First-principles data

With r²SCAN, we obtain for Au2Pt3Sr in P6/mmm, No. 191 a nearest neighbours (Pt–Au) of 2.75 Å, a nearest neighbours (Pt–Pt) of 2.75 Å and a nearest neighbours (Sr–Au) of 3.17 Å. With r2SCAN+rVV10, we obtain for Ba5OS4 in I4, No. 79 a nearest neighbours (Ba–O) of 2.55 Å and a nearest neighbours (Ba–S) of 3.10 Å. With r²SCAN, we obtain for AlHf2Mn3 in P6_3/mmc, No. 194 a nearest neighbours (Mn–Mn) of 2.51 Å, a nearest neighbours (Mn–Al) of 2.60 Å and a nearest neighbours (Hf–Mn) of 3.01 Å. With r²SCAN, we obtain for CaMg2Pd9 in P4/mmm, No. 123 a nearest neighbours (Mg–Pd) of 2.76 Å, a nearest neighbours (Pd–Pd) of 2.76 Å and a nearest neighbours (Ca–Pd) of 2.82 Å. Calculations on Ni8PtY3 in R3m, No. 160 with r²SCAN yield a nearest neighbours (Ni–Ni) of 2.44 Å, a nearest neighbours (Ni–Pt) of 2.76 Å and a nearest neighbours (Y–Ni) of 2.76 Å. With r²SCAN, we obtain for Pt5ZnAl2 in Cmmm a nearest neighbours (Pt–Zn) of 2.55 Å and a nearest neighbours (Pt–Al) of 2.66 Å. With r2SCAN+rVV10, we obtain for Sc(ClO4)2(OH)·H2O in P2_1/c, No. 14 a nearest neighbours (H–O) of 0.97 Å, a nearest neighbours (Cl–O) of 1.42 Å and a nearest neighbours (Sc–O) of 2.02 Å. With r2SCAN+rVV10, we obtain for Ag2Br6Os in R-3, No. 148 a nearest neighbours (Os–Br) of 2.49 Å and a nearest neighbours (Ag–Br) of 2.76 Å. Calculations on GdMg3 in Fm-3m with r²SCAN yield a nearest neighbours (Gd–Mg) of 3.18 Å and a nearest neighbours (Mg–Mg) of 3.18 Å. Calculations on Ba3O7RuSn in I4mm, No. 107 with r²SCAN yield a nearest neighbours (Ru–O) of 2.00 Å, a nearest neighbours (Sn–O) of 2.04 Å and a nearest neighbours (Ba–O) of 2.68 Å. Calculations on F6H2NaPu in P2_1/c, No. 14 with r2SCAN+U yield a nearest neighbours (H–F) of 1.12 Å, a nearest neighbours (Na–F) of 2.28 Å and a nearest neighbours (Pu–F) of 2.32 Å. With r²SCAN, we obtain for Ca2CdN2 in I4/mmm, No. 139 a nearest neighbours (Cd–N) of 2.05 Å and a nearest neighbours (Ca–N) of 2.39 Å. With r2SCAN+rVV10, we obtain for Ba2GaPt in R3m, No. 160 a nearest neighbours (Pt–Ga) of 2.59 Å, a nearest neighbours (Ba–Ga) of 3.34 Å and a nearest neighbours (Ba–Pt) of 3.34 Å. With r²SCAN, we obtain for Cr2InO8Tl in P-3m1, No. 164 a nearest neighbours (Cr–O) of 1.60 Å, a nearest neighbours (In–O) of 2.13 Å and a nearest neighbours (Tl–O) of 2.94 Å. Calculations on GeNiOPo in P4/nmm, No. 129 with r2SCAN+rVV10 yield a nearest neighbours (Ge–O) of 1.83 Å, a nearest neighbours (Ni–Ni) of 2.42 Å and a nearest neighbours (Ni–Po) of 2.62 Å. With r²SCAN, we obtain for CuInY4 in P2_1/m, No. 11 a nearest neighbours (Y–Cu) of 2.71 Å and a nearest neighbours (Y–In) of 3.16 Å. With r2SCAN+rVV10, we obtain for LiAl5Se8 in P-42m a nearest neighbours (Al–Se) of 2.36 Å and a nearest neighbours (Li–Se) of 2.51 Å. Calculations on Al2CTi6 in Fm-3m, No. 225 with r²SCAN yield a nearest neighbours (Ti–C) of 2.10 Å and a nearest neighbours (Ti–Al) of 2.91 Å. With r2SCAN+rVV10, we obtain for CaLaAsTe in R3m a nearest neighbours (La–As) of 3.00 Å, a nearest neighbours (Ca–As) of 3.05 Å and a nearest neighbours (Ca–Te) of 3.20 Å. With r2SCAN+rVV10, we obtain for NaMnBi in P4/nmm a nearest neighbours (Mn–Bi) of 2.85 Å and a nearest neighbours (Na–Bi) of 3.25 Å. With r²SCAN, we obtain for Ca3MoN4 in Pnma, No. 62 a nearest neighbours (Mo–N) of 1.85 Å and a nearest neighbours (Ca–N) of 2.41 Å. With r²SCAN, we obtain for O15P3ReSi2 in P-1, No. 2 a nearest neighbours (P–O) of 1.50 Å, a nearest neighbours (Si–O) of 1.59 Å and a nearest neighbours (Re–O) of 1.69 Å. Calculations on TaTe8V3 in P-6m2, No. 187 with r2SCAN+rVV10 yield a nearest neighbours (V–Te) of 2.71 Å and a nearest neighbours (Ta–Te) of 2.79 Å. With r2SCAN+rVV10, we obtain for Se5Sn in C2/m, No. 12 a nearest neighbours (Se–Se) of 2.66 Å and a nearest neighbours (Sn–Se) of 2.70 Å. With r²SCAN, we obtain for FeLaPdSi2 in I-4m2, No. 119 a nearest neighbours (Fe–Si) of 2.45 Å, a nearest neighbours (Pd–Si) of 2.45 Å and a nearest neighbours (La–Si) of 3.23 Å. With r2SCAN+U, we obtain for FeMn3O24P6 in R3, No. 146 a nearest neighbours (P–O) of 1.52 Å, a nearest neighbours (Mn–O) of 1.86 Å and a nearest neighbours (Fe–O) of 1.92 Å. With r²SCAN, we obtain for Am3SbO3 in C2/m a nearest neighbours (Am–O) of 2.24 Å and a nearest neighbours (Am–Sb) of 3.29 Å. Calculations on Ra2SrS3 in P-3m1 with r2SCAN+rVV10 yield a nearest neighbours (Sr–S) of 3.08 Å and a nearest neighbours (Ra–S) of 3.26 Å. Calculations on ordered Rb0.8K0.2At in Immm, No. 71 with r2SCAN+rVV10 yield a nearest neighbours (K–At) of 3.62 Å and a nearest neighbours (Rb–At) of 3.70 Å. With r²SCAN, we obtain for Ge2Pt2Tb in P4/nmm, No. 129 a nearest neighbours (Pt–Ge) of 2.42 Å and a nearest neighbours (Tb–Ge) of 3.26 Å. Calculations on F8Na2TlY in Pmmm, No. 47 with r²SCAN yield a nearest neighbours (Y–F) of 2.27 Å, a nearest neighbours (Tl–F) of 2.28 Å and a nearest neighbours (Na–F) of 2.37 Å. With r²SCAN, we obtain for Cu3MnPd3 in P6_3/m, No. 176 a nearest neighbours (Mn–Pd) of 2.57 Å and a nearest neighbours (Pd–Cu) of 2.57 Å.